Simulation summary

Compound, Symmetry, Method, In 5s PDOS per atom integrated over occupied states, Centroid of the occupied In 5s PDOS (E_F = 0) [eV], In 5p PDOS per atom integrated over occupied states, Centroid of the occupied In 5p PDOS (E_F = 0) [eV], Bi 6s PDOS per atom integrated over occupied states, Centroid of the occupied Bi 6s PDOS (E_F = 0) [eV]
BiIn2Mg4, "I-42d, no. 122", r2SCAN meta-GGA, 1.7, -5.39, 3.0, -2.23, 1.9, -11.27